Sc2Fe3Al in P6_3/mmc by r²SCAN -> volume of the conventional unit cell (Z = 2) 183.4 Å³
LuMg2La in Fm-3m by PBEsol -> conventional cell volume (Z = 4) 437.1 Å³, volume per atom 27.32 Å³
Hf2NbO6 in P-3m1 by PBEsol -> conventional cell volume (9 atoms) 93.65 Å³, volume per atom 10.41 Å³
K3SnTe3 in C2/m by r2SCAN+rVV10 -> cell volume V (28 atoms) 1111 Å³
MgCdSSe in P3m1 by PET-OMat-S (machine-learned potential) -> conventional cell volume 105.6 Å³, number of formula units Z 1
NbRu in P4/mmm by r2SCAN+rVV10 -> volume of the conventional unit cell 31.36 Å³, number of atoms in the cell 2
Sr2Ti3O8 in Cmm2 by r²SCAN -> volume of the unit cell 307.8 Å³, number of formula units Z 2
Zn5S3SeTe in R3m by r2SCANh -> unit cell volume (hexagonal axes) 656.4 Å³, number of formula units Z 3
Ga4SnO8 in C2/m by r²SCAN -> conventional cell volume (26 atoms) 300.3 Å³
Al2B2PAs3 in P1 by r²SCAN -> cell volume V (8 atoms) 140.0 Å³, volume per atom 17.50 Å³
Ga4Al2AsP5 in Cm by r²SCAN -> cell volume 498.0 Å³, number of atoms in the cell 24
K2PbHfSe4 in P2/m by r²SCAN -> volume of the conventional unit cell 230.9 Å³, number of atoms in the cell 8
Ge3C in P3m1 by MACE-MPA-0 (machine-learned potential) -> unit cell volume (Z = 2) 137.4 Å³
MgLaIrGe2 in I-4m2 by r²SCAN -> cell volume 196.7 Å³, number of formula units Z 2
Ti in P6/mmm by r²SCAN -> cell volume V 51.04 Å³, number of atoms in the cell 3, volume per atom 17.01 Å³
LiLuPdSn in F-43m by r²SCAN -> volume of the unit cell (Z = 4) 290.3 Å³
B1 aluminium phosphide by rSCAN -> unit cell volume 127.7 Å³, number of atoms in the cell 8, volume per atom 15.96 Å³
strontium diselenite in P-1 by r2SCAN+rVV10 -> unit cell volume (32 atoms) 497.3 Å³
TlBiCl6 in R-3m by WC -> unit cell volume (hexagonal axes, 24 atoms) 762.2 Å³, volume per atom 31.76 Å³
Ir5Cd in P4/mmm by r²SCAN -> volume of the unit cell (6 atoms) 89.82 Å³, volume per atom 14.97 Å³
Ba3InS4Cl in I4/mcm by r2SCAN+rVV10 -> unit cell volume 1003 Å³, number of atoms in the cell 36
Ag4Mn3O8 in P4_12_12 by r2SCAN+U -> cell volume V (60 atoms) 716.4 Å³
Co2RuBe3 in C2/m by r²SCAN -> unit cell volume (12 atoms) 115.1 Å³
LaPdIn2 in Fm-3m by MS1 -> cell volume (16 atoms) 370.1 Å³
fluorobenzoic acid in P2_1 by HSE06+D3 -> unit cell volume 295.3 Å³, number of formula units Z 2, volume per atom 9.845 Å³
Co2GaAl in P4/mmm by SG4 -> volume of the unit cell (4 atoms) 45.46 Å³, volume per atom 11.37 Å³
Ru2Co3Ni2 in R3m by r²SCAN -> conventional cell volume (hexagonal axes, Z = 3) 247.9 Å³
Fe2Rh in I4/mmm by r²SCAN -> cell volume V (6 atoms) 77.10 Å³
perovskite CaTcO3 by HSE06 -> volume of the conventional unit cell 230.4 Å³, number of formula units Z 4
δ-AuSn in P63/mmc by r²SCAN -> volume of the unit cell (4 atoms) 92.00 Å³
In3Au3GaSb in R3m by PBEsol (remark: doubtful: it relaxed to a cell whose proportions differ from the given one's by over 8%) -> conventional cell volume (hexagonal axes, Z = 3) 540.4 Å³
Ag2SbAlS4 in I-4 by PBEsol -> unit cell volume 373.8 Å³, number of formula units Z 2, volume per atom 23.36 Å³